First-principles data

Formula, Symmetry, System, Method, Remark, "S (300 K, doping 1e+18 cm⁻³) [μV K⁻¹]", "S (300 K, doping 1e+19 cm⁻³) [μV K⁻¹]", "S (300 K, doping 1e+20 cm⁻³) [μV K⁻¹]", "S (300 K, doping 1e+21 cm⁻³) [μV K⁻¹]"
Ti2NiRuSb2, I-42d, valence-band holes, r2SCAN + spin-orbit coupling, "The undoped crystal's own electrons and holes change the coefficient by 10 μV/K or more up to 10¹⁹ per cm³ at 600 K and up to 10²⁰ at 900 K, and the second set's often at heavier doping and lower temperature too. Those values, of which some even have their sign reversed, hang on the gap, and on giving electrons and holes the same relaxation time. HSE06 gives these bands a gap of 0.75 eV", 497, 305, 152, 82
Ba3Sc2WO9, P-3m1, conduction-band electrons, r2SCAN + spin-orbit coupling, -, -576, -385, -235, -113
MgAl2Te2Se2, C2, valence-band holes, HSE06 + spin-orbit coupling, -, 524, 335, 192, 75
TiO2-II, Pbcn, electrons, HSE06 + spin-orbit coupling, -, -757, -559, -364, -186